Calculated properties

Formula; Space group; Theory; Absorption of a small sphere in water (400 to 700 nm) [μm²/μm³]; Absorption of a small sphere in water (700 to 1350 nm) [μm²/μm³]
Ag₃Au₄Al₂; C2/m, No. 12; r2SCAN; 21; 2.6